Computed values

[r²SCAN] Y2Au3ZnAl4 in P-4m2: closest Au–Al contact distance = 2.46 Å, closest Zn–Al contact distance = 2.56 Å, closest Y–Al contact distance = 3.23 Å
[r²SCAN] calcium rhodium gallium silicide (CaRh2GaSi) in #107: closest Rh–Si contact distance = 2.34 Å, closest Rh–Ga contact distance = 2.47 Å, closest Ca–Ga contact distance = 3.19 Å